DFT results

When Ba$_2$TlTaO$_6$ (space group Fm$\bar{3}$m, #225) is calculated with PBEsol, the unit cell volume (Z = 4) is 591.8 Å³.
We ran r²SCAN on V3FeN (space group Cmcm) and found that its unit cell volume (20 atoms) is 218.1 Å³.
When GaB$_3$As$_4$ (space group R3m, #160) is calculated with PBEsol, the unit cell volume (hexagonal axes, Z = 3) is 384.3 Å³.
When cubic antiperovskite Sr$_3$PN is calculated with r2SCAN+rVV10, the volume of the conventional unit cell (5 atoms) is 127.2 Å³ and the volume per atom is 25.45 Å³.
When Eu2Ni3Ir (space group P63/mmc) is calculated with r²SCAN, the cell volume (12 atoms) is 197.5 Å³.
We ran MACE-MPA-0 (machine-learned potential) on M-YTaO4 (space group C2/c) and found that its unit-cell volume (Z = 4) is 303.9 Å³ and its volume per atom is 12.66 Å³.
When AuCa₃N (space group Pm3̄m) is calculated with r²SCAN, the unit cell volume is 110.9 Å³ and the number of formula units Z is 1.
We ran HSE06+D3 on C$_4$H$_7$BrClNS$_2$ (space group Cc, #9) and found that its volume of the unit cell (64 atoms) is 849.6 Å³ and its volume per atom is 13.27 Å³.